- NiSn-based alloy with site fractions of 3/10 Co on the Ni sublattice and 1/10 Zn on the Sn sublattice: r2SCAN meta-GGA (remark: it fails the test of stability) volume change on forming from the elements -8.90 %, heat of formation -0.1207 eV/atom, energy above competing phases 0.0837 eV/atom
- AlLa<sub>3</sub>MgS<sub>7</sub> (P6<sub>3</sub>): r2SCAN meta-GGA isochoric heat capacity (50 K) 67 J/(mol K), isochoric heat capacity (100 K) 160 J/(mol K), isochoric heat capacity (200 K) 244 J/(mol K), isochoric heat capacity (298 K) 271 J/(mol K), isochoric heat capacity (600 K) 292 J/(mol K), isochoric heat capacity (1000 K) 296 J/(mol K)
- YNi2Ga2 (I4/mmm): r2SCAN meta-GGA energy above hull 39 meV/atom, cohesive energy 4.41 eV/atom, states at Fermi level 0.54 per eV per atom, unenhanced Sommerfeld coefficient 6.40 mJ/(mol K²), density 7.12 g/cm³
- YCuSb2 (P4/nmm): r2SCAN meta-GGA isochoric heat capacity (50 K) 44.8 J/(mol K), isochoric heat capacity (100 K) 78.4 J/(mol K), isochoric heat capacity (200 K) 93.6 J/(mol K), isochoric heat capacity (298 K) 96.8 J/(mol K), isochoric heat capacity (600 K) 99.2 J/(mol K), isochoric heat capacity (1000 K) 99.6 J/(mol K)
- amorphous W40Pb22Te38 oxide: r2SCAN+rVV10 (remark: a learned potential made the glass) vibrational entropy at 300 K 3.03 k_B per atom, zero-point energy 65.0 meV/atom
- C<sub>7</sub>H<sub>3</sub>N<sub>2</sub>NaO<sub>6</sub> (P3<sub>1</sub>21): r2SCAN+rVV10 isochoric heat capacity (50 K) 55 J/(mol K), isochoric heat capacity (100 K) 106 J/(mol K), isochoric heat capacity (200 K) 173 J/(mol K), isochoric heat capacity (298 K) 226 J/(mol K), isochoric heat capacity (600 K) 338 J/(mol K), isochoric heat capacity (1000 K) 403 J/(mol K)
- Co<sub>6</sub>Mn<sub>5</sub>Si (Immm): r2SCAN meta-GGA energy above hull 49 meV/atom, cohesive energy 4.34 eV/atom, states at Fermi level 0.49 per eV per atom, unenhanced Sommerfeld coefficient 13.8 mJ/(mol K²), density 8.06 g/cm³
- W<sub>56</sub>N<sub>39</sub>Mo<sub>5</sub> glass: r2SCAN meta-GGA (remark: a learned potential made the glass) vibrational entropy at 300 K 3.09 k_B per atom, zero-point energy 55.8 meV/atom
- hexagonal Sb2Te (P-3m1): r2SCAN+rVV10 vibrational entropy (50 K) 27.6 J/(mol K), vibrational entropy (100 K) 65.1 J/(mol K), vibrational entropy (200 K) 112.5 J/(mol K), vibrational entropy (298 K) 141.3 J/(mol K), vibrational entropy (600 K) 193.2 J/(mol K), vibrational entropy (1000 K) 231.3 J/(mol K)
- MnNa<sub>6</sub>Te<sub>4</sub> (P6<sub>3</sub>mc): r2SCAN+rVV10 vibrational entropy (50 K) 82 J/(mol K), vibrational entropy (100 K) 202 J/(mol K), vibrational entropy (200 K) 367 J/(mol K), vibrational entropy (298 K) 472 J/(mol K), vibrational entropy (600 K) 660 J/(mol K), vibrational entropy (1000 K) 800 J/(mol K)
- CaIn<sub>2</sub>O<sub>6</sub>Ti (Pc): PET-MAD, harmonic, on a structure that the potential relaxed and DFT didn't ratio of the lowest phonon gap's upper edge to its lower (1 if there is no gap) by a learned potential 1.02, zero-point energy by a learned potential 63.4 meV per atom, vibrational entropy at 298 K by a learned potential 195 J/(mol K)
- AlAuHf (F-43m): r2SCAN meta-GGA lowest optical phonon at the zone centre (negative if imaginary) 163.2 cm⁻¹, mean linear thermal expansion coefficient at 300 K 7.122 10⁻⁶/K, mean Grüneisen parameter at 300 K 1.530, heat capacity at constant pressure at 300 K 70.65 J/(mol K), entropy at 298.15 K 99.96 J/(mol K)
- Pt<sub>3</sub>Zr<sub>5</sub> (P6<sub>3</sub>/mcm): r2SCAN, harmonic ratio of the lowest phonon gap's upper edge to its lower (1 if there is no gap) by r2SCAN 1, zero-point energy by r2SCAN 22.0 meV per atom, vibrational entropy at 298 K by r2SCAN 334.4 J/(mol K)
- Mo<sub>3</sub>V (Fm-3m): DFT (PBEsol) mean linear thermal expansion coefficient at 300 K 5.148 10⁻⁶/K, mean Grüneisen parameter at 300 K 1.558, heat capacity at constant pressure at 300 K 93.28 J/(mol K), entropy at 298.15 K 106.08 J/(mol K)
- MoPt<sub>3</sub>Si<sub>5</sub> (P3m1): PBEsol+DMFT electronic heat capacity coefficient γ 10.692 mJ/(mol K²)
- ordered InP<sub>0.4</sub>As<sub>0.6</sub> (I-4m2): DFT (PBEsol) lowest optical phonon at the zone centre (negative if imaginary) 36.90 cm⁻¹, mean linear thermal expansion coefficient at 300 K 3.995 10⁻⁶/K, mean Grüneisen parameter at 300 K 0.499, heat capacity at constant pressure at 300 K 46.78 J/(mol K), entropy at 298.15 K 74.36 J/(mol K)
- Nb<sub>5</sub>W (Cmmm): PBEsol+DMFT electronic heat capacity coefficient γ 19.038 mJ/(mol K²)
- CoIn<sub>2</sub>(010) slab (Fddd), film 4.7 angstroms in thickness: PBEsol+DMFT electronic heat capacity coefficient γ 10.605 mJ/(mol K²)
- Ca<sub>2</sub>InZn<sub>2</sub> (Immm): r2SCAN meta-GGA energy above hull 26 meV/atom, cohesive energy 2.30 eV/atom, states at Fermi level 0.44 per eV per atom, unenhanced Sommerfeld coefficient 5.20 mJ/(mol K²), density 4.48 g/cm³
- α-alane (AlH<sub>3</sub>): r2SCAN meta-GGA vibrational entropy (50 K) 0.8 J/(mol K), vibrational entropy (100 K) 4.4 J/(mol K), vibrational entropy (200 K) 16.0 J/(mol K), vibrational entropy (298 K) 28.4 J/(mol K), vibrational entropy (600 K) 64.8 J/(mol K), vibrational entropy (1000 K) 103.6 J/(mol K); vs lab value: standard entropy 30 J/(mol K) (hexagonal, 298.15 K)
- As<sub>2</sub>CV<sub>2</sub> (R-3m): r2SCAN+rVV10 energy above hull 107 meV/atom, cohesive energy 5.17 eV/atom, states at Fermi level 0.67 per eV per atom, unenhanced Sommerfeld coefficient 7.90 mJ/(mol K²), density 5.92 g/cm³
- Hf<sub>4</sub>InTi (C2/m): r2SCAN meta-GGA energy above hull 75 meV/atom, cohesive energy 5.47 eV/atom, states at Fermi level 0.85 per eV per atom, unenhanced Sommerfeld coefficient 12.06 mJ/(mol K²), density 11.42 g/cm³, formation energy with spin-orbit coupling -0.056 eV/atom
- AlLa<sub>2</sub>Mg<sub>3</sub> (R-3m): r2SCAN meta-GGA energy above hull 14 meV/atom, cohesive energy 3.01 eV/atom, states at Fermi level 0.66 per eV per atom, unenhanced Sommerfeld coefficient 9.30 mJ/(mol K²), density 3.95 g/cm³
- NdCu9Sn4 (I4/mcm): r2SCAN meta-GGA (remark: 4f levels left out) energy above hull 0.0 meV/atom, states at Fermi level 0.22 per eV per atom, unenhanced Sommerfeld coefficient 7.1 mJ/(mol K²), density 8.76 g/cm³, formation energy with spin-orbit coupling -0.160 eV/atom